Calculated properties

Calculations on ScMoB4 (Cmcm) with DFT (r2SCAN) yield a total spin moment per formula unit of 0.00 μB.
With DFT (r2SCAN), we obtain for CuAu5 (P4/mmm, no. 123) a total spin moment per formula unit of 0.00 μB.
Calculations on Sr3YCu8O16 (P-4, no. 81) with DFT (r2SCAN) (remark: the magnetic order is undecided) yield a total spin moment per formula unit of 1.00 μB.
With DFT (r2SCAN), we obtain for LiRhCd2 (Fm-3m, no. 225) a total spin moment per formula unit of 0.00 μB.
With DFT-PBE, we obtain for IrCuF8 (Imm2) (remark: another spin order may be lower) a total spin moment per formula unit of 2.0 μB.
Calculations on ScInTe2 (R-3m, no. 166) with r2SCAN+rVV10 yield a total spin moment per formula unit of 0.00 μB.
With r2SCAN+rVV10, we obtain for CsY3Sb2Te2 (R-3m, no. 166) a total spin moment per formula unit of 0.00 μB.
Calculations on GdCuO2 (R-3m, no. 166) with PBEsol+SOC (remark: other calculations of this phase find no net moment) yield a total spin moment per formula unit of 6.95 μB.